{"formula": "LuSi2", "sg": "I4_1/amd", "xc": "WC", "volume of the conventional unit cell (Z = 4) [Å³]": 216.3, "volume per atom [Å³]": 18.03}
{"formula": "AlB2-type TaB2", "sg": "P6/mmm", "xc": "PBEsol", "unit cell volume (3 atoms) [Å³]": 27.15}
{"formula": "wurtzite MgO", "sg": "P6_3mc", "xc": "PBE+D3(BJ)", "unit cell volume (4 atoms) [Å³]": 47.43, "volume per atom [Å³]": 11.86}
{"formula": "LiNbO3-type MgTiO3", "sg": "R3c", "xc": "SevenNet-0+D3(BJ) (machine-learned potential)", "unit cell volume (hexagonal axes) [Å³]": 308.7, "number of formula units Z": 6}
{"formula": "Al8PAs7", "sg": "Cm", "xc": "revPBE", "unit cell volume (32 atoms) [Å³]": 755.5}
{"formula": "zinc blende AlP", "sg": "F-43m", "xc": "SevenNet-l3i5 (machine-learned potential)", "unit-cell volume (Z = 4) [Å³]": 166.4, "volume per atom [Å³]": 20.80}
{"formula": "V2HF", "sg": "P-4m2", "xc": "PBE", "unit cell volume [Å³]": 41.77, "number of atoms in the cell": 4, "volume per atom [Å³]": 10.44}
{"formula": "Co3Mn5B8", "sg": "Cm", "xc": "r2SCAN", "conventional cell volume [Å³]": 259.3, "number of formula units Z": 2}
{"formula": "stannite ZnAg2SiSe4", "sg": "I-42m", "xc": "LDA", "unit-cell volume [Å³]": 363.9, "number of atoms in the cell": 16}
{"formula": "Sr2Pb(AsO4)2", "sg": "R-3m", "xc": "r2SCAN", "unit cell volume (hexagonal axes, 39 atoms) [Å³]": 547.2, "volume per atom [Å³]": 14.03}
{"formula": "ordered HgS0.25Te0.75", "sg": "R3m", "xc": "PET-OMat-S (machine-learned potential)", "volume of the conventional unit cell (hexagonal axes) [Å³]": 825.8, "number of atoms in the cell": 24}
{"formula": "Al5PSb4", "sg": "I-4", "xc": "HSE06", "cell volume V [Å³]": 545.5, "number of formula units Z": 2}
{"formula": "GaN4", "sg": "C2/m", "xc": "r2SCAN+D3(BJ)", "unit cell volume [Å³]": 93.48, "number of formula units Z": 2}
{"formula": "Cd2CaNa2Te4", "sg": "C2/m", "xc": "r2SCAN", "unit cell volume [Å³]": 588.0, "number of atoms in the cell": 18}
{"formula": "PbCa2O4", "sg": "Pbam", "xc": "PBEsol", "unit cell volume (Z = 2) [Å³]": 192.1}
{"formula": "W3Hf2N5", "sg": "R-3m", "xc": "PBEsol", "volume of the conventional unit cell (hexagonal axes, Z = 3) [Å³]": 316.3}
{"formula": "aragonite-type SrCO3", "xc": "PET-OMat-S (machine-learned potential)", "unit cell volume (20 atoms) [Å³]": 270.2}
{"formula": "Nb3Ag2", "sg": "I4/mmm", "xc": "r2SCAN", "cell volume (10 atoms) [Å³]": 176.8, "volume per atom [Å³]": 17.68}
{"formula": "CoV2O10P2", "sg": "P2_1/c", "xc": "r2SCAN+U", "volume of the conventional unit cell [Å³]": 341.7, "number of formula units Z": 2, "volume per atom [Å³]": 11.39}
{"formula": "TlBPAs", "sg": "R3m", "xc": "r2SCAN", "unit-cell volume (hexagonal axes) [Å³]": 241.6, "number of atoms in the cell": 12}
{"formula": "CaGeF6", "sg": "R-3", "xc": "r2SCAN", "unit cell volume (hexagonal axes) [Å³]": 340.8, "number of formula units Z": 3}
{"formula": "MgB2O4", "sg": "I4/m", "xc": "LDA", "cell volume (14 atoms) [Å³]": 125.5, "volume per atom [Å³]": 8.962}
{"formula": "Fe2Ni", "sg": "I4/mmm", "xc": "MEAM (force field)", "unit cell volume [Å³]": 69.68, "number of atoms in the cell": 6}
{"formula": "Ga2Mg5Ba", "sg": "Immm", "xc": "r2SCAN+SOC", "volume of the unit cell (16 atoms) [Å³]": 400.6, "volume per atom [Å³]": 25.04}
{"formula": "C6H10NO5P", "sg": "P-1", "xc": "r2SCAN+rVV10", "cell volume V [Å³]": 396.5, "number of formula units Z": 2}
{"formula": "Fe9Mn6CrTi6Zr2", "sg": "R-3m", "xc": "r2SCAN", "unit-cell volume (hexagonal axes, Z = 3) [Å³]": 1008}
{"formula": "CdGeN2", "sg": "P3m1", "xc": "PBEsol", "unit cell volume [Å³]": 53.79, "number of formula units Z": 1}
{"formula": "GeSnO3", "sg": "Pm-3m", "xc": "rSCAN", "cell volume [Å³]": 64.51, "number of atoms in the cell": 5, "volume per atom [Å³]": 12.90}
{"formula": "Ga2In2AsSb3", "sg": "Cm", "xc": "PET-OMat-S (machine-learned potential)", "conventional cell volume [Å³]": 503.1, "number of formula units Z": 2}
{"formula": "SnBaS3", "sg": "Pnma", "xc": "PET-OMat-S (machine-learned potential)", "cell volume V [Å³]": 539.7, "number of atoms in the cell": 20}
{"formula": "ordered Ga0.25Al0.75As", "sg": "P-43m", "xc": "r2SCAN", "unit cell volume [Å³]": 182.6, "number of atoms in the cell": 8, "volume per atom [Å³]": 22.83}
{"formula": "AgRb2F5", "sg": "P4/mmm", "xc": "PET-OMat-S (machine-learned potential)", "conventional cell volume (8 atoms) [Å³]": 168.6}